Calculated properties

orthorhombic ZnSr2AsP (Cmc2_1, no. 36) was studied in r²SCAN+rVV10 and r²SCAN, where its αe equals 0.532, its conduction-band polaron binding energy equals 15 meV, its electron-polaron mass m_pol equals 0.21 m_0, its αh equals 0.863, its binding energy of the hole polaron equals 23 meV and its polaron mass for holes equals 0.45 m_0.
Within r²SCAN+rVV10 and r²SCAN, rhombohedral InLaBa3S6 (R-3c, no. 167) is found to have an αe of 1.65, a conduction-band polaron binding energy of 56 meV, an electron-polaron mass m_pol of 0.64 m_0 and an averaged LO-phonon energy ELO of 33 meV.
Within r²SCAN+rVV10 and r²SCAN, NaCl-type sodium bromide is found to have an αe of 2.42, a conduction-band polaron binding energy of 67 meV, an electron-polaron mass m_pol of 0.52 m_0, an αh of 6.09 and an averaged LO-phonon energy ELO of 27 meV.
Within r²SCAN+rVV10 and r²SCAN, monoclinic BaAs2 (Pc, no. 7) is found to have an αe of 0.962, a conduction-band polaron binding energy of 13 meV, an electron-polaron mass m_pol of 0.87 m_0 and an averaged LO-phonon energy ELO of 13 meV.
Within DFT-r2SCAN, sinhalite (AlMgBO4) is found to have an αe of 1.88, a conduction-band polaron binding energy of 190 meV, an electron-polaron mass m_pol of 0.67 m_0, an αh of 5.78 and an averaged LO-phonon energy ELO of 98 meV.
cubic cesium cadmium chloride (Pm-3m, no. 221) was studied in r²SCAN+rVV10 and r²SCAN, where its αe equals 2.66, its conduction-band polaron binding energy equals 62 meV, its electron-polaron mass m_pol equals 0.47 m_0, its αh equals 5.29 and its averaged LO-phonon energy ELO equals 22 meV.
Within DFT-r2SCAN, orthorhombic indium titanate (Cmcm, no. 63) is found to have an αe of 2.61, a conduction-band polaron binding energy of 187 meV, an electron-polaron mass m_pol of 1.9 m_0, an αh of 3.65, a binding energy of the hole polaron of 269 meV and a polaron mass for holes of 7.4 m_0.
Within r²SCAN+rVV10 and r²SCAN, rhombohedral TiHf3S8 (R-3m, no. 166) is found to have an αe of 1.70, a conduction-band polaron binding energy of 56 meV, an electron-polaron mass m_pol of 0.88 m_0 and an averaged LO-phonon energy ELO of 32 meV.